First-principles data

When cubic Li₂MgZn (space group No. 225) is calculated with r2SCAN, the total magnetic moment is 0.00 μB per formula unit. When tetragonal TaW₇ (space group No. 123) is calculated with r2SCAN, the net moment is 0.00 μB/formula unit. When orthorhombic Ag₂BaSiTe₄ (space group No. 23) is calculated with r2SCAN, the magnetic moment is 0.00 μB per formula unit. When CrNi5 (space group Cmmm) is calculated with r2SCAN, the magnetic moment is 5.07 μB per formula unit. We ran r2SCAN+rVV10 on trigonal Bi₄MgTe₇ (space group No. 164) and found that its magnetic moment is 0.00 μB/formula unit. When AlGe2P (space group R3m) is calculated with r2SCAN, the total spin moment is 0.00 μB per formula unit. We ran PBEsol+SOC on Bi2MnAlO6 (space group P4/mmm) (remark: another spin order may be lower) and found that its magnetic moment per formula unit is 3.53 μB. When Li2TaOsO6 (space group R3) is calculated with LAK (remark: other calculations of this phase find no net moment), the net magnetic moment per formula unit is 3.00 μB.